1. HfNb3Ru2Zn2 (I4mm): r2SCAN+SOC cell volume 261.1 Å³, number of formula units Z 2
2. Co6NiPd (Pmm2): PBEsol cell volume (8 atoms) 87.76 Å³
3. Ca5InMg4 (R-3m): r2SCAN cell volume (hexagonal axes) 912.3 Å³, number of formula units Z 3
4. GeNiRu (P4/nmm): SevenNet-0 (machine-learned potential) cell volume 80.45 Å³, number of formula units Z 2
5. FeMn5 (P-62m): r2SCAN cell volume 61.83 Å³, number of formula units Z 1
6. BaMnO3 (P63mc): r2SCAN cell volume 137.4 Å³, number of atoms in the cell 10
7. F7SbZr (Cmme): r2SCAN+rVV10 cell volume 488.2 Å³, number of formula units Z 4, volume per atom 13.56 Å³
8. rock-salt NTi (Fm-3m): PBEsol cell volume (8 atoms) 74.32 Å³, volume per atom 9.290 Å³
9. NiSn (C2/m): MACE-MPA-0 (machine-learned potential) cell volume 270.4 Å³, number of formula units Z 8, volume per atom 16.90 Å³
10. cubic GeTe (Fm-3m): revPBE cell volume 220.2 Å³, number of formula units Z 4
11. CoAu2Te5 (C2/m): r2SCAN+rVV10 cell volume 1680 Å³, number of atoms in the cell 64
12. MnS2Sc2Se2 (Cm): HSE06 cell volume 304.9 Å³, number of formula units Z 2
13. BaI2 (Pnma): PBE cell volume (12 atoms) 543.7 Å³
14. AmBa2O6Sb (R-3): r2SCAN cell volume (hexagonal axes) 470.7 Å³, number of formula units Z 3
15. FeGe2Sc2 (Immm): MACE-MPA-0 (machine-learned potential) cell volume (10 atoms) 174.3 Å³
16. AuInSb2 (Pmm2): OFR2 cell volume (Z = 1) 94.99 Å³
17. C3H5N4NaO6 (P21/c): r2SCAN+rVV10 cell volume (76 atoms) 738.7 Å³, volume per atom 9.720 Å³
18. OSZn2 (P-4m2): LDA cell volume (Z = 1) 59.08 Å³
19. MgHfZn4 (P6/mmm): r2SCAN cell volume 99.24 Å³, number of atoms in the cell 6
20. HgPbBi2 (P4/mmm): PET-OMat-S (machine-learned potential) cell volume 121.1 Å³, number of formula units Z 1, volume per atom 30.27 Å³
21. AsNbSi (P4/nmm): PET-OMat-S (machine-learned potential) cell volume 98.59 Å³, number of atoms in the cell 6, volume per atom 16.43 Å³
22. TiAuAl (F-43m): r2SCAN cell volume (Z = 4) 223.5 Å³
23. CGe2Si2Sn (P3m1): rev-vdW-DF2 cell volume (Z = 1) 109.8 Å³, volume per atom 18.30 Å³
24. In3P2As (Imm2): GFN1-xTB (tight binding) cell volume 324.1 Å³, number of formula units Z 2